Computed values

Crystal  Space group  System  Method  Result
C₄Cl₄S₃  P-1, no. 2  at 1 GPa  B3PW91  computed bandgap 3.4 eV
BaCa₂Te₃  P-3m1, no. 164  -  r²SCAN+rVV10  electron effective mass for density of states calculations 0.96 m0; CB effective density of states at room temperature 2.4e+19 per cm³; energy offset of the second conduction band from the first 1.36 eV; hole effective mass m_p* 0.56 m0; valence band DOS mass 0.55 m0; effective density of states for holes at room temperature 1e+19 per cm³
BaCd₂F₈Pb  I-4m2, no. 119  -  r²SCAN  distance to the convex hull 45 meV/atom; E_coh per atom 4.06 eV per atom; crystal density 6.41 g cm⁻³; formation energy with SOC -2.854 eV per atom
C₁₃H₁₄AgClN₂O₄S₂  P-1, no. 2  -  r²SCAN+rVV10  electron effective mass for density of states calculations 5.3 m0; CB effective density of states at room temperature 3e+20 per cm³; energy offset of the second conduction band from the first 0.00 eV; hole effective mass m_p* 10 m0; valence band DOS mass 6.3 m0; effective density of states for holes at room temperature 3.9e+20 per cm³
HfO₆PtSr₂  Fm-3m, no. 225  -  r²SCAN  rigidity modulus 97.0 GPa; Young's modulus (Y) 248 GPa; Poisson ratio (ν) 0.28; crystal density 8.20 g cm⁻³; bulk modulus of elasticity 185 GPa; Ranganathan–Ostoja-Starzewski anisotropy index 0.83
μ-Nb6Fe7  R-3m  -  r²SCAN  formation energy per atom 0.0 eV per atom
AgAuF₆K₂  I4/mmm, no. 139  -  r²SCAN  distance between the nearest gold and fluorine atoms 1.99 Å; distance between the nearest silver and fluorine atoms 2.14 Å; distance between the nearest potassium and fluorine atoms 3.05 Å
RuTa₄W₃  Pmmm, no. 47  -  r²SCAN  formation energy per atom -0.2 eV per atom